DFT results

According to r²SCAN, Ni1 V3 Zr2 [P6$_3$/mmc, #194] has a calculated density of 6.88 g cm⁻³, a decomposition energy (negative if stable) of 29 meV atom⁻¹, an atomization energy per atom of 5.13 eV atom⁻¹ and an electronic density of states at the Fermi level N(E$_F$) of 0.85 per eV per atom. According to r²SCAN, Ni1 P1 Ta1 [Pnma, #62] has a calculated density of 11.76 g cm⁻³, an atomization energy per atom of 6.14 eV atom⁻¹ and an electronic density of states at the Fermi level N(E$_F$) of 0.134 per eV per atom. At the r2SCAN+U level, Cs4NiO2Br3 [P-1] shows a calculated density of 3.83 g cm⁻³ and a decomposition energy (negative if stable) of 14 meV atom⁻¹. According to r2SCAN+rVV10, lead hexaselenohypodiphosphate [R$\bar{3}$, #148] has a calculated density of 5.67 g cm⁻³, a decomposition energy (negative if stable) of 43 meV atom⁻¹ and an atomization energy per atom of 3.31 eV atom⁻¹. As measured, Pb2P2Se6 (monoclinic, P21/c) has a density of 6.1 g/cm³ (X-ray). At the PBEsol level, Zr3NiIr2Bi3 [Imm2] shows a calculated density of 11.61 g cm⁻³ and an electronic density of states at the Fermi level N(E$_F$) of 0.49 per eV per atom. According to r²SCAN, Ho1 O1 Sb1 Zn1 [P4/nmm, #129] has a calculated density of 7.94 g cm⁻³. At the r²SCAN level, Ca2 O1 Sn1 Sr1 [P4/mmm, #123] shows a calculated density of 4.18 g cm⁻³, an atomization energy per atom of 4.16 eV atom⁻¹ and an electronic density of states at the Fermi level N(E$_F$) of 0.005 per eV per atom. At the r²SCAN level, Li4 Mg1 Sb2 [R3m, #160] shows a calculated density of 3.42 g cm⁻³ and an atomization energy per atom of 2.59 eV atom⁻¹.